## BaLaAl4 (space group F-43m)
DFT (r2SCAN) results
DOS at EF: 0.45 per eV per atom

## Sr3Pd3In (space group Cmcm)
DFT (r2SCAN) results
DOS at EF: 0.52 per eV per atom

## Ni15AlSb4 (space group P4/mmm)
DFT (r2SCAN) results
DOS at EF: 0.65 per eV per atom

## Pd5Au5Al2 (space group C2/m)
DFT (r2SCAN) results
DOS at EF: 0.33 per eV per atom

## Sc6Ni16Al7 (space group Fm-3m)
DFT (r2SCAN) results
DOS at EF: 0.75 per eV per atom

## La4IrAg3 (space group P4/mmm)
DFT (r2SCAN) results
DOS at EF: 0.85 per eV per atom

## MgZn3 (space group R-3m)
DFT (r2SCAN) results
DOS at EF: 0.25 per eV per atom

## Ni5Zn (space group Cmmm)
DFT (r2SCAN) results
DOS at EF: 0.96 per eV per atom

## La2Rh4GaAs3 (space group P-4m2)
DFT (r2SCAN) results
DOS at EF: 0.63 per eV per atom

## Ni2AuSn4 (space group R-3m)
DFT (r2SCAN) results
DOS at EF: 0.36 per eV per atom

## Pt2RhTe6 (space group P-31m)
r2SCAN+rVV10 results
DOS at EF: 0.17 per eV per atom

## Mn2Pd3Cu2 (space group C2/m)
DFT (r2SCAN) results
DOS at EF: 0.38 per eV per atom

## Ti8Ge2C3N3 (space group P-3m1)
DFT (r2SCAN) results
DOS at EF: 0.31 per eV per atom

## La2Ni9In (space group Cmmm)
DFT (r2SCAN) results
DOS at EF: 0.73 per eV per atom

## Fe(SO4)2 (space group C2/m)
r2SCAN+U+rVV10 results
DOS at EF: 0.15 per eV per atom

## AgCr2Te4 (space group Fd-3m)
r2SCAN+rVV10 results
DOS at EF: 0.37 per eV per atom

## Y4P3S (space group I4/mmm)
DFT (r2SCAN) results
DOS at EF: 0.20 per eV per atom

## Ti2NbGa (space group Cmcm)
DFT (r2SCAN) results
DOS at EF: 0.78 per eV per atom

## Pt3CuB (space group R-3m)
DFT (r2SCAN) results
DOS at EF: 0.48 per eV per atom

## Pd3CuAs (space group P21/m)
DFT (r2SCAN) results
DOS at EF: 0.35 per eV per atom

## SrPtAuIn (space group R3m)
DFT (r2SCAN) results
DOS at EF: 0.43 per eV per atom

## Sr2YPt4Zn3 (space group P-4m2)
DFT (r2SCAN) results
DOS at EF: 0.48 per eV per atom

## CaZn2Si2 (space group P4/nmm)
DFT (r2SCAN) results
DOS at EF: 0.16 per eV per atom

## CaNiGeH (space group P4/nmm)
DFT (r2SCAN) results
DOS at EF: 0.32 per eV per atom

## Sc3Ru2Ag (space group P4/mmm)
DFT (r2SCAN) results
DOS at EF: 0.46 per eV per atom

## La2MgCu (space group P4/mmm)
DFT (r2SCAN) results
DOS at EF: 1.11 per eV per atom

## CaIrPdSn2 (space group P4/nmm)
DFT (r2SCAN) results
DOS at EF: 0.50 per eV per atom

## La3AuN (space group Cmcm)
r2SCAN+rVV10 results
DOS at EF: 0.75 per eV per atom

## IrPtZnAl (space group P4mm)
DFT (r2SCAN) results
DOS at EF: 0.19 per eV per atom

## RhGeS3 (space group P21/m)
r2SCAN+rVV10 results
DOS at EF: 0.33 per eV per atom

## WCrIr2 (space group I4/mmm)
DFT (r2SCAN) results
DOS at EF: 0.61 per eV per atom

## Ba2Zn6GaAl (space group C2/m)
DFT (r2SCAN) results
DOS at EF: 0.46 per eV per atom